{"compound": "tetragonal CuHfSc", "space_group": "#107", "method": "DFT-r2SCAN", "conventional cell volume (Z = 2) [Å³]": 113.9, "volume per atom [Å³]": 18.99}
{"compound": "In4AlN3As2", "space_group": "R3m", "method": "DFT-PBE", "cell volume (hexagonal axes, 30 atoms) [Å³]": 584.7}
{"compound": "triclinic TaHf₉TlO₂₁", "space_group": "#2", "method": "DFT-r2SCAN", "volume of the unit cell (Z = 2) [Å³]": 777.0, "volume per atom [Å³]": 12.14}
{"compound": "monoclinic MoGa₂O₅", "space_group": "#15", "method": "DFT-r2SCAN", "unit cell volume (160 atoms) [Å³]": 1624}
{"compound": "monoclinic InScTe₂", "space_group": "#12", "method": "PET-OMat-S (machine-learned potential)", "volume of the unit cell [Å³]": 249.3, "number of atoms in the cell": 8}
{"compound": "vacancy-ordered double perovskite SnCs₂Br₆", "space_group": "#225", "method": "PET-OMat-S (machine-learned potential)", "cell volume [Å³]": 1434, "number of formula units Z": 4}
{"compound": "Zn8Ge6IrNbO24", "space_group": "P-1", "method": "r2SCANh", "unit cell volume [Å³]": 380.4, "number of formula units Z": 1}
{"compound": "trigonal TiLa₂Rb₂S₆", "space_group": "#162", "method": "r2SCAN+rVV10", "cell volume V [Å³]": 322.0, "number of atoms in the cell": 11}
{"compound": "monoclinic BiSnBa₂P", "space_group": "#11", "method": "r2SCAN+rVV10", "cell volume V (10 atoms) [Å³]": 381.1, "volume per atom [Å³]": 38.11}
{"compound": "CsNaGe2H6", "space_group": "Pm", "method": "PET-OMat-S (machine-learned potential)", "cell volume [Å³]": 210.9, "number of atoms in the cell": 10}
{"compound": "tetragonal AlGa₂Hf", "space_group": "#119", "method": "DFT-r2SCAN", "cell volume [Å³]": 134.6, "number of formula units Z": 2}
{"compound": "rhombohedral Pd₈YLa₃Cd₄", "space_group": "#166", "method": "DFT-PBEsol", "unit cell volume (hexagonal axes, Z = 3) [Å³]": 997.6}
{"compound": "tetragonal AgAuTi₄", "space_group": "#123", "method": "r2SCAN+SOC", "volume of the unit cell (6 atoms) [Å³]": 102.0}
{"compound": "Bi2O2ClI", "space_group": "P4mm", "method": "DFT-PBEsol", "volume of the conventional unit cell (6 atoms) [Å³]": 128.9}
{"compound": "orthorhombic ZnCd₂Te₃", "space_group": "#44", "method": "DFT-r2SCAN", "unit-cell volume (Z = 2) [Å³]": 394.5}
{"compound": "monoclinic Bi₂RbNaS₄", "space_group": "#5", "method": "SevenNet-0 (machine-learned potential)", "unit-cell volume [Å³]": 487.7, "number of atoms in the cell": 16}